Hole transport in In₂Te₃ (space group I4₁md) was studied in HSE06+SOC, where its max. power factor/τ (T = 300 K) equals 4.0 ×10¹⁰ W/(m K² s), its max. power factor/τ (T = 600 K) equals 13 ×10¹⁰ W/(m K² s) and its max. power factor/τ (T = 900 K) equals 22 ×10¹⁰ W/(m K² s).
Within HSE06+SOC, free carriers (electrons) in rhombohedral SrUO₄ (remark: The electrons are so heavy that they may hop rather than move in bands, which the calculation assumes) is found to have a max. power factor/τ (T = 300 K) of 19 ×10¹⁰ W/(m K² s), a max. power factor/τ (T = 600 K) of 19 ×10¹⁰ W/(m K² s) and a max. power factor/τ (T = 900 K) of 16 ×10¹⁰ W/(m K² s).
Within r2SCAN+SOC, free carriers (electrons) in La₂O₂(SO₄) (space group C2/c) is found to have a max. power factor/τ (T = 300 K) of 6.2 ×10¹⁰ W/(m K² s), a max. power factor/τ (T = 600 K) of 11 ×10¹⁰ W/(m K² s) and a max. power factor/τ (T = 900 K) of 12 ×10¹⁰ W/(m K² s).
Within HSE06+SOC, holes in MgZrO3 (space group R3c) is found to have a max. power factor/τ (T = 300 K) of 36 ×10¹⁰ W/(m K² s), a max. power factor/τ (T = 600 K) of 38 ×10¹⁰ W/(m K² s) and a max. power factor/τ (T = 900 K) of 36 ×10¹⁰ W/(m K² s).
Within r2SCAN+SOC, free carriers (electrons) in Cd₂ZnS₃ (space group Imm2) is found to have a max. power factor/τ (T = 300 K) of 1.6 ×10¹⁰ W/(m K² s), a max. power factor/τ (T = 600 K) of 4.5 ×10¹⁰ W/(m K² s) and a max. power factor/τ (T = 900 K) of 8.1 ×10¹⁰ W/(m K² s).
Within r2SCAN+SOC, holes in WO(P2O7) (space group C2/m) (remark: The holes are so heavy that they may hop rather than move in bands, which the calculation assumes) is found to have a max. power factor/τ (T = 300 K) of 6.9 ×10¹⁰ W/(m K² s), a max. power factor/τ (T = 600 K) of 7.2 ×10¹⁰ W/(m K² s) and a max. power factor/τ (T = 900 K) of 6.7 ×10¹⁰ W/(m K² s).
Holes in La2NSeF (space group C2/m) was studied in r2SCAN+SOC, where its max. power factor/τ (T = 300 K) equals 13 ×10¹⁰ W/(m K² s), its max. power factor/τ (T = 600 K) equals 22 ×10¹⁰ W/(m K² s) and its max. power factor/τ (T = 900 K) equals 27 ×10¹⁰ W/(m K² s).
Free carriers (electrons) in ordered SiTe₁.₅S₀.₅ (space group Cm) was studied in r2SCAN+SOC (remark: The undoped crystal's own electrons and holes change the coefficient by 10 μV/K or more up to 10¹⁸ per cm³ at 900 K, and the second set's often at heavier doping and lower temperature too. Those values hang on the gap, and on giving electrons and holes the same relaxation time. r2SCAN usually makes a gap too narrow. HSE06 gives these bands a gap of 1.38 eV), where its max. power factor/τ (T = 300 K) equals 3.2 ×10¹⁰ W/(m K² s), its max. power factor/τ (T = 600 K) equals 9.1 ×10¹⁰ W/(m K² s) and its max. power factor/τ (T = 900 K) equals 17 ×10¹⁰ W/(m K² s).
Within r2SCAN+SOC, free carriers (electrons) in ZnGa₂Te₃Se (space group P1) is found to have a max. power factor/τ (T = 300 K) of 7.9 ×10¹⁰ W/(m K² s), a max. power factor/τ (T = 600 K) of 28 ×10¹⁰ W/(m K² s) and a max. power factor/τ (T = 900 K) of 51 ×10¹⁰ W/(m K² s).
Free carriers (electrons) in Te₂Se (space group R3m) was studied in r2SCAN+SOC (remark: The undoped crystal's own electrons and holes change the coefficient by 10 μV/K or more up to 10¹⁹ per cm³ at 600 K and up to 10²⁰ at 900 K, and the second set's often at heavier doping and lower temperature too. Those values hang on the gap, and on giving electrons and holes the same relaxation time. r2SCAN usually makes a gap too narrow. HSE06 gives these bands a gap of 0.41 eV), where its peak τ-scaled power factor σS²/τ at 300 K under the constraint abs(S) ≥ 100 μV K⁻¹ equals 12 ×10¹⁰ W/(m K² s).
Within HSE06+SOC, hole transport in Ba₂TaO₃N (space group Cmcm) is found to have a max. power factor/τ (T = 300 K) of 9.2 ×10¹⁰ W/(m K² s), a max. power factor/τ (T = 600 K) of 17 ×10¹⁰ W/(m K² s) and a max. power factor/τ (T = 900 K) of 24 ×10¹⁰ W/(m K² s).
Within HSE06+SOC, electrons in Ba2InSbSe5 (space group Cmc21) is found to have a max. power factor/τ (T = 300 K) of 8.5 ×10¹⁰ W/(m K² s), a max. power factor/τ (T = 600 K) of 20 ×10¹⁰ W/(m K² s) and a max. power factor/τ (T = 900 K) of 31 ×10¹⁰ W/(m K² s).
Hole transport in Na₃MgHP₂O₈ (space group P1̄) was studied in HSE06+SOC, where its max. power factor/τ (T = 300 K) equals 15 ×10¹⁰ W/(m K² s), its max. power factor/τ (T = 600 K) equals 28 ×10¹⁰ W/(m K² s) and its max. power factor/τ (T = 900 K) equals 32 ×10¹⁰ W/(m K² s).
Within HSE06+SOC, hole transport in ordered Ga₀.₁₂₅Al₀.₈₇₅N (space group Cm) is found to have a max. power factor/τ (T = 300 K) of 8.5 ×10¹⁰ W/(m K² s), a max. power factor/τ (T = 600 K) of 31 ×10¹⁰ W/(m K² s) and a max. power factor/τ (T = 900 K) of 53 ×10¹⁰ W/(m K² s).
Within r2SCAN+SOC, free carriers (electrons) in YInSeS (space group P6̄m2) (remark: The undoped crystal's own electrons and holes change the coefficient by 10 μV/K or more up to 10¹⁸ per cm³ at 900 K, and the second set's often at heavier doping and lower temperature too. Those values hang on the gap, and on giving electrons and holes the same relaxation time. r2SCAN usually makes a gap too narrow. HSE06 gives these bands a gap of 1.16 eV) is found to have a max. power factor/τ (T = 300 K) of 11 ×10¹⁰ W/(m K² s), a max. power factor/τ (T = 600 K) of 28 ×10¹⁰ W/(m K² s) and a max. power factor/τ (T = 900 K) of 49 ×10¹⁰ W/(m K² s).
Within HSE06+SOC, hole transport in C₄H₁₀CaN₂O₁₀ (space group C2/c) (remark: The holes are so heavy that they may hop rather than move in bands, which the calculation assumes) is found to have a max. power factor/τ (T = 300 K) of 2.5 ×10¹⁰ W/(m K² s), a max. power factor/τ (T = 600 K) of 1.6 ×10¹⁰ W/(m K² s) and a max. power factor/τ (T = 900 K) of 1.3 ×10¹⁰ W/(m K² s).
Within r2SCAN+SOC, free carriers (electrons) in Sr₂CaMoO₆ (space group Pmmn) is found to have a peak τ-scaled power factor σS²/τ at 300 K under the constraint abs(S) ≥ 100 μV K⁻¹ of 15 ×10¹⁰ W/(m K² s).
Within r2SCAN+SOC, electrons in K2Se3 (space group Cmc21) (remark: The undoped crystal's own electrons and holes change the coefficient by 10 μV/K or more up to 10¹⁸ per cm³ at 900 K, and the second set's often at heavier doping and lower temperature too. Those values hang on the gap, and on giving electrons and holes the same relaxation time. r2SCAN usually makes a gap too narrow. HSE06 gives these bands a gap of 1.49 eV) is found to have a max. power factor/τ (T = 300 K) of 8.0 ×10¹⁰ W/(m K² s), a max. power factor/τ (T = 600 K) of 20 ×10¹⁰ W/(m K² s) and a max. power factor/τ (T = 900 K) of 30 ×10¹⁰ W/(m K² s).
Hole transport in CsBO₂ (space group R3̄c) was studied in r2SCAN+SOC (remark: The holes are so heavy that they may hop rather than move in bands, which the calculation assumes), where its max. power factor/τ (T = 300 K) equals 5.3 ×10¹⁰ W/(m K² s), its max. power factor/τ (T = 600 K) equals 3.8 ×10¹⁰ W/(m K² s) and its max. power factor/τ (T = 900 K) equals 2.8 ×10¹⁰ W/(m K² s).
Hole transport in Ba₄As₂S (space group I4̄2d) was studied in HSE06+SOC, where its max. power factor/τ (T = 300 K) equals 11 ×10¹⁰ W/(m K² s), its max. power factor/τ (T = 600 K) equals 17 ×10¹⁰ W/(m K² s) and its max. power factor/τ (T = 900 K) equals 18 ×10¹⁰ W/(m K² s).
Electrons in TiRhAs (space group Pnma) was studied in r2SCAN+SOC (remark: The undoped crystal's own electrons and holes change the coefficient by 10 μV/K or more up to 10²⁰ per cm³ at 300 K, up to 10²¹ at 600 K and up to 10²¹ at 900 K, and the second set's often at heavier doping and lower temperature too. Those values, of which some even have their sign reversed, hang on the overlap, and on giving electrons and holes the same relaxation time. r2SCAN can close a real gap. HSE06 gives these bands no gap), where its max. power factor/τ (T = 300 K) equals 3.9 ×10¹⁰ W/(m K² s), its max. power factor/τ (T = 600 K) equals 5.1 ×10¹⁰ W/(m K² s) and its max. power factor/τ (T = 900 K) equals 2.4 ×10¹⁰ W/(m K² s).
Hole transport in SrIn₂N₂ (space group P6₃/mmc) was studied in HSE06+SOC, where its max. power factor/τ (T = 300 K) equals 8.4 ×10¹⁰ W/(m K² s).
Hole transport in CaMg₂P₂ (space group P3̄m1) was studied in r2SCAN+SOC, where its peak τ-scaled power factor σS²/τ at 300 K under the constraint abs(S) ≥ 100 μV K⁻¹ equals 5.0 ×10¹⁰ W/(m K² s) and its peak τ-scaled power factor σS²/τ at 600 K under the constraint abs(S) ≥ 100 μV K⁻¹ equals 28 ×10¹⁰ W/(m K² s).
Hole transport in SrCaZnBi₂ (space group Cmc2₁) was studied in r2SCAN+SOC (remark: The undoped crystal's own electrons and holes change the coefficient by 10 μV/K or more up to 10¹⁹ per cm³ at 300 K, up to 10²⁰ at 600 K and up to 10²⁰ at 900 K, and the second set's often at heavier doping and lower temperature too. Those values, of which some even have their sign reversed, hang on the overlap, and on giving electrons and holes the same relaxation time. r2SCAN can close a real gap. HSE06 gives these bands no gap), where its max. power factor/τ (T = 300 K) equals 1.8 ×10¹⁰ W/(m K² s), its max. power factor/τ (T = 600 K) equals 6.2 ×10¹⁰ W/(m K² s) and its max. power factor/τ (T = 900 K) equals 11 ×10¹⁰ W/(m K² s).